First-principles data

rhombohedral BeHg4SSe4 (space group R3m, no. 160) by DFT (PBEsol) → unit cell volume (hexagonal axes, Z = 3) 769.0 Å³
tetragonal Cs2AgAsBr6 (space group P4/mmm, no. 123) by PET-MAD-S 1.6 (machine-learned potential) → unit cell volume (Z = 1) 330.6 Å³, volume per atom 33.06 Å³
orthorhombic CdAu5Ag2 (space group Immm, no. 71) by MACE-MPA-0 (machine-learned potential) → unit cell volume 292.8 Å³, number of atoms in the cell 16, volume per atom 18.30 Å³
YScRh (space group P21/m) by DFT (r2SCAN) → conventional cell volume 135.6 Å³, number of formula units Z 2
trigonal V2CuAl (space group P3m1, no. 156) by DFT (r2SCAN) → cell volume (Z = 1) 53.52 Å³
Rh3Te (space group I4/mmm) by DFT (PBEsol) → cell volume V 292.2 Å³, number of atoms in the cell 16
monoclinic Hf2CuPdAl2 (space group C2/m, no. 12) by SevenNet-0 (machine-learned potential) → unit cell volume 199.1 Å³, number of formula units Z 2
trigonal Al3BN2As2 (space group P3m1, no. 156) by MACE-MPA-0 (machine-learned potential) → volume of the conventional unit cell (Z = 1) 114.7 Å³
CaInAlCl4F2 (space group C2) by PET-MAD-S 1.6 (machine-learned potential) → unit cell volume 442.2 Å³, number of formula units Z 2, volume per atom 24.57 Å³
orthorhombic RuCo2GeSi2 (space group Amm2, no. 38) by hybrid DFT (HSE06) (remark: doubtful) → cell volume 141.0 Å³, number of formula units Z 2
rhombohedral Sc2GaN (space group R-3m, no. 166) by DFT (r2SCAN) → cell volume (hexagonal axes, 12 atoms) 187.8 Å³, volume per atom 15.65 Å³
orthorhombic NbPdSi (space group Pnma, no. 62) by r²SCAN+rVV10 → cell volume 179.4 Å³, number of formula units Z 4
cubic MgNi3Sc4 (space group Im-3m, no. 229) by DFT (r2SCAN) → unit cell volume (16 atoms) 272.0 Å³, volume per atom 17.00 Å³
orthorhombic TaCu3Al (space group Cmcm, no. 63) by hybrid DFT (HSE06) → unit cell volume (Z = 4) 271.2 Å³
orthorhombic In3P2Sb (space group Imm2, no. 44) by DFT (PBEsol) → volume of the conventional unit cell 337.9 Å³, number of formula units Z 2
monoclinic Ti4PdCo (space group P2/m, no. 10) by EAM (force field) → unit-cell volume (6 atoms) 98.41 Å³
VCrCoSi (space group F-43m) by DFT (r2SCAN) → unit cell volume 179.7 Å³, number of atoms in the cell 16, volume per atom 11.23 Å³
tetragonal Li2BeI4 (space group I-42m, no. 121) by r²SCAN+rVV10 → conventional cell volume 460.3 Å³, number of formula units Z 2, volume per atom 32.88 Å³
orthorhombic Mg3Sc6HfTi2 (space group Cmmm, no. 65) by HISS+SOC → volume of the unit cell (Z = 2) 546.3 Å³, volume per atom 22.76 Å³
tetragonal MgNi2RuC (space group P4/mmm, no. 123) by DFT (r2SCAN) → conventional cell volume 57.65 Å³, number of formula units Z 1
tetragonal Ga2AlPAs2 (space group I-4m2, no. 119) by DFT (PBEsol) → unit cell volume (12 atoms) 262.2 Å³, volume per atom 21.85 Å³
PbS2 (space group Fd-3m) by LAK → conventional cell volume 1314 Å³, number of atoms in the cell 48
monoclinic Mo15As11 (space group Cm, no. 8) by DFT (r2SCAN) → conventional cell volume 900.1 Å³, number of atoms in the cell 52, volume per atom 17.31 Å³
monoclinic BiRuTaO7 (space group P21, no. 4) by r²SCAN+rVV10 → unit-cell volume 246.2 Å³, number of atoms in the cell 20, volume per atom 12.31 Å³